Calculated properties

Formula, Symmetry, System, Method, Remark, Result
Ca3SrF8 (110), Pm-3m, "top layer SrCaF4, then Ca2F4, from the bulk band edges", r²SCAN, -, surface ionization potential (IP) 7.35 eV
ScPSe2S2 (001), P-1, "top layer S, then Se, from the bulk band edges", r2SCAN+rVV10, -, surface ionization potential (IP) 6.39 eV
Ag2MgSiS4 (100), I-42m, 13.7 Å film, HSE, -, surface ionization potential (IP) 6.91 eV
Y5Ir2O12, C2/m, "(001) surface, ending in Y over 2 O, from the bulk band edges", r²SCAN, -, surface ionization potential (IP) 1.90 eV
CuBiSF2 (001), Cmcm, "top layer half a layer of Cu, then F, from the bulk band edges", HSE, -, surface ionization potential (IP) 7.31 eV
WMo2S6, -, "sheet, +4.5% biaxial strain in its plane", r²SCAN, -, ionization potential (IP) 5.79 eV
AlHfTe3, R-3, (0001) surface, r2SCAN+rVV10, -, surface ionization potential (IP) 5.13 eV
AlGaSc2N4 (010), C2/m, 6.1 Å film, r²SCAN, -, surface ionization potential (IP) 4.11 eV
Al2TeSe, -, two-dimensional (2D) nanosheet, HSEsol, doubtful, ionization potential (IP) 5.87 eV
AlGa3O6 (0001), R-3, "top layer Ga, then 3 O and Al, from the bulk band edges", r²SCAN, -, surface ionization potential (IP) 6.90 eV
calcium metagermanate perovskite (100), Pnma, "top layer 2 O, then Ca, from the bulk band edges", HSE, -, surface ionization potential (IP) 7.96 eV
Zn4Si10O23F2 (201), C2, -, r²SCAN, -, surface ionization potential (IP) 7.39 eV